Computed values

IrF$_{4}$ (iridium tetrafluoride) [Fdd2] by HSE06 -> magnetic moment 1.0 μB per formula unit
PrAlO3 [R-3c] by rMS-RPBEl (remark: doubtful: the cell isn't fully relaxed; other calculations of this phase find no net moment) -> magnetic moment 2.0 μB per formula unit
GdFeO3-type bismuth manganite by r2SCAN -> magnetic moment 4.0 μB per formula unit
La2CuTiO6 [I-4m2] by HSE06 -> magnetic moment 0.00 μB per formula unit